Computed values

## CrZrSbO6 (No. 102)
r²SCAN+U results
absolute value of the nuclear quadrupole coupling constant of zirconium: 30.9 MHz
highest zero-field quadrupole resonance frequency of the Zr nuclei: 8.89 MHz
EFG V_zz (Sb): -4.63 ×10²¹ V/m²
asymmetry parameter η of the Sb EFG tensor: 0.08
absolute value of the nuclear quadrupole coupling constant of antimony: 60.8 MHz
highest zero-field quadrupole resonance frequency of the Sb nuclei: 18.2 MHz

## BaTiSeS2 (No. 20)
r²SCAN results
absolute value of the nuclear quadrupole coupling constant of titanium: 20.3 MHz
highest zero-field quadrupole resonance frequency of the Ti nuclei: 4.19 MHz
EFG V_zz (Se): -9.45 ×10²¹ V/m²
asymmetry parameter η of the Se EFG tensor: 0.37
EFG V_zz (S): 3.77 ×10²¹ V/m²
asymmetry parameter η of the S EFG tensor: 0.11

## Mo2Ni3Ge (No. 194)
r²SCAN results
absolute value of the nuclear quadrupole coupling constant of nickel: 5.52 MHz
highest zero-field quadrupole resonance frequency of the Ni nuclei: 2.76 MHz
EFG V_zz (Ge): -3.94 ×10²¹ V/m²
asymmetry parameter η of the Ge EFG tensor: 0.00
absolute value of the nuclear quadrupole coupling constant of germanium: 18.7 MHz
highest zero-field quadrupole resonance frequency of the Ge nuclei: 3.12 MHz

## Co6AlGe (No. 123)
r²SCAN results
absolute value of the nuclear quadrupole coupling constant of germanium: 3.29 MHz
highest zero-field quadrupole resonance frequency of the Ge nuclei: 0.549 MHz

## BaGd2PdO5 (No. 127)
r²SCAN results
absolute value of the nuclear quadrupole coupling constant of gadolinium: 314 MHz
highest zero-field quadrupole resonance frequency of the Gd nuclei: 157 MHz

## NiGaGe (R-3m)
r²SCAN results
absolute value of the nuclear quadrupole coupling constant of gallium: 2.95 MHz
highest zero-field quadrupole resonance frequency of the Ga nuclei: 1.47 MHz
EFG V_zz (Ge): 2.40 ×10²¹ V/m²
asymmetry parameter η of the Ge EFG tensor: 0.00
absolute value of the nuclear quadrupole coupling constant of germanium: 11.4 MHz
highest zero-field quadrupole resonance frequency of the Ge nuclei: 1.89 MHz

## SrCu3S3 (P63/m)
r²SCAN results
absolute value of the nuclear quadrupole coupling constant of copper: 25.6 MHz
highest zero-field quadrupole resonance frequency of the Cu nuclei: 13.3 MHz
EFG V_zz (S): -5.77 ×10²¹ V/m²
asymmetry parameter η of the S EFG tensor: 0.57
absolute value of the nuclear quadrupole coupling constant of sulfur: 9.69 MHz
highest zero-field quadrupole resonance frequency of the S nuclei: 5.09 MHz

## Sc5Ni2PtIn2 (P4/mbm)
r²SCAN results
absolute value of the nuclear quadrupole coupling constant of indium: 110 MHz
highest zero-field quadrupole resonance frequency of the In nuclei: 18.1 MHz

## VRuIr2 (No. 40)
r²SCAN results
absolute value of the nuclear quadrupole coupling constant of ruthenium: 28.7 MHz
highest zero-field quadrupole resonance frequency of the Ru nuclei: 8.23 MHz

## Ba3ScAl2O8 (No. 12)
r²SCAN results
absolute value of the nuclear quadrupole coupling constant of aluminum: 2.05 MHz
highest zero-field quadrupole resonance frequency of the Al nuclei: 0.612 MHz

## Ti5Mn2Ga (No. 139)
r²SCAN results
absolute value of the nuclear quadrupole coupling constant of gallium: 16.9 MHz
highest zero-field quadrupole resonance frequency of the Ga nuclei: 8.44 MHz

## Ni(SO4)2 (No. 12)
r²SCAN+U+rVV10 results
absolute value of the nuclear quadrupole coupling constant of sulfur: 7.57 MHz
highest zero-field quadrupole resonance frequency of the S nuclei: 3.80 MHz

## MgIn2Te4 (magnesium indium telluride) (No. 166)
r²SCAN+rVV10 results
absolute value of the nuclear quadrupole coupling constant of indium: 171 MHz
highest zero-field quadrupole resonance frequency of the In nuclei: 28.5 MHz

## Ti2Au6In (No. 12)
r²SCAN results
absolute value of the nuclear quadrupole coupling constant of indium: 36.8 MHz
highest zero-field quadrupole resonance frequency of the In nuclei: 6.13 MHz

## SrMgAg4Al2 (No. 166)
r²SCAN results
absolute value of the nuclear quadrupole coupling constant of magnesium: 0.358 MHz
highest zero-field quadrupole resonance frequency of the Mg nuclei: 0.107 MHz
EFG V_zz (Al): 1.30 ×10²¹ V/m²
asymmetry parameter η of the Al EFG tensor: 0.00
absolute value of the nuclear quadrupole coupling constant of aluminum: 4.59 MHz
highest zero-field quadrupole resonance frequency of the Al nuclei: 1.38 MHz

## Pr2O2S (P-3m1)
r²SCAN results
absolute value of the nuclear quadrupole coupling constant of sulfur: 1.68 MHz
highest zero-field quadrupole resonance frequency of the S nuclei: 0.840 MHz

## Li2RuCdH6 (Cm)
r²SCAN results
absolute value of the nuclear quadrupole coupling constant of ruthenium: 89.3 MHz
highest zero-field quadrupole resonance frequency of the Ru nuclei: 23.8 MHz
EFG V_zz (Cd): -29.6 ×10²¹ V/m²
asymmetry parameter η of the Cd EFG tensor: 0.26

## BaCuAl (Pnma)
r²SCAN results
absolute value of the nuclear quadrupole coupling constant of copper: 27.5 MHz
highest zero-field quadrupole resonance frequency of the Cu nuclei: 14.4 MHz
EFG V_zz (Al): -2.38 ×10²¹ V/m²
asymmetry parameter η of the Al EFG tensor: 0.50
absolute value of the nuclear quadrupole coupling constant of aluminum: 8.43 MHz
highest zero-field quadrupole resonance frequency of the Al nuclei: 2.42 MHz

## Cs2ReBrCl5 (No. 107)
r²SCAN+rVV10 results
absolute value of the nuclear quadrupole coupling constant of rhenium: 141 MHz
highest zero-field quadrupole resonance frequency of the Re nuclei: 42.4 MHz
EFG V_zz (Br): 31.8 ×10²¹ V/m²
asymmetry parameter η of the Br EFG tensor: 0.00
absolute value of the nuclear quadrupole coupling constant of bromine: 237 MHz
highest zero-field quadrupole resonance frequency of the Br nuclei: 119 MHz

## ZnMnSn2O6 (No. 146)
r²SCAN+U results
absolute value of the nuclear quadrupole coupling constant of manganese: 23.2 MHz
highest zero-field quadrupole resonance frequency of the Mn nuclei: 6.97 MHz

## Li2CaRuF8 (No. 65)
r²SCAN results
absolute value of the nuclear quadrupole coupling constant of calcium: 5.38 MHz
highest zero-field quadrupole resonance frequency of the Ca nuclei: 1.05 MHz
EFG V_zz (Ru): 13.7 ×10²¹ V/m²
asymmetry parameter η of the Ru EFG tensor: 0.15
absolute value of the nuclear quadrupole coupling constant of ruthenium: 152 MHz
highest zero-field quadrupole resonance frequency of the Ru nuclei: 45.5 MHz

## ScMg2TiCu4 (No. 123)
r²SCAN results
absolute value of the nuclear quadrupole coupling constant of titanium: 1.07 MHz
highest zero-field quadrupole resonance frequency of the Ti nuclei: 0.229 MHz
EFG V_zz (Cu): -0.38 ×10²¹ V/m²
asymmetry parameter η of the Cu EFG tensor: 0.70
absolute value of the nuclear quadrupole coupling constant of copper: 2.03 MHz
highest zero-field quadrupole resonance frequency of the Cu nuclei: 1.10 MHz

## Pd5CuZn2 (No. 55)
r²SCAN results
absolute value of the nuclear quadrupole coupling constant of zinc: 3.34 MHz
highest zero-field quadrupole resonance frequency of the Zn nuclei: 1.00 MHz

## CsNaHgF6 (P312)
r²SCAN results
absolute value of the nuclear quadrupole coupling constant of sodium: 1.41 MHz
highest zero-field quadrupole resonance frequency of the Na nuclei: 0.705 MHz
EFG V_zz (F): 20.4 ×10²¹ V/m²
asymmetry parameter η of the F EFG tensor: 0.06

## Hf2Pt9In (No. 123)
r²SCAN results
absolute value of the nuclear quadrupole coupling constant of indium: 41.5 MHz
highest zero-field quadrupole resonance frequency of the In nuclei: 6.91 MHz

## ScZr2Al (Cmcm)
r²SCAN results
absolute value of the nuclear quadrupole coupling constant of zirconium: 9.17 MHz
highest zero-field quadrupole resonance frequency of the Zr nuclei: 2.61 MHz
EFG V_zz (Al): 0.16 ×10²¹ V/m²
asymmetry parameter η of the Al EFG tensor: 0.77
absolute value of the nuclear quadrupole coupling constant of aluminum: 0.554 MHz
highest zero-field quadrupole resonance frequency of the Al nuclei: 0.152 MHz

## RbK2NaBr4 (No. 63)
r²SCAN+rVV10 results
absolute value of the nuclear quadrupole coupling constant of potassium: 1.13 MHz
highest zero-field quadrupole resonance frequency of the K nuclei: 0.572 MHz
EFG V_zz (Na): 0.33 ×10²¹ V/m²
asymmetry parameter η of the Na EFG tensor: 0.64
absolute value of the nuclear quadrupole coupling constant of sodium: 0.826 MHz
highest zero-field quadrupole resonance frequency of the Na nuclei: 0.441 MHz

## K3NaU3S8 (No. 166)
r²SCAN+rVV10 results
absolute value of the nuclear quadrupole coupling constant of sodium: 1.08 MHz
highest zero-field quadrupole resonance frequency of the Na nuclei: 0.542 MHz

## NaCeCu2F8 (No. 97)
r²SCAN+U results
absolute value of the nuclear quadrupole coupling constant of copper: 69.9 MHz
highest zero-field quadrupole resonance frequency of the Cu nuclei: 35.0 MHz
EFG V_zz (F): 8.24 ×10²¹ V/m²
asymmetry parameter η of the F EFG tensor: 0.34

## Y5Bi2Sb2 (No. 64)
r²SCAN+rVV10 results
absolute value of the nuclear quadrupole coupling constant of antimony: 46.4 MHz
highest zero-field quadrupole resonance frequency of the Sb nuclei: 13.5 MHz

## Ni4Zn8In (No. 139)
r²SCAN results
absolute value of the nuclear quadrupole coupling constant of indium: 82.6 MHz
highest zero-field quadrupole resonance frequency of the In nuclei: 13.8 MHz

## K4UTa3O12 (Im-3m)
r²SCAN+U results
absolute value of the nuclear quadrupole coupling constant of tantalum: 1681 MHz
highest zero-field quadrupole resonance frequency of the Ta nuclei: 360 MHz